DFT results

| Formula | Symmetry | Method | Result |
|---|---|---|---|
| TlMnVF6 | C2, #5 | r2SCAN+U | unit cell volume (18 atoms) 308.9 Å³ |
| KTaW2O9 | Cm, #8 | r2SCAN | volume of the unit cell (26 atoms) 352.0 Å³; volume per atom 13.54 Å³ |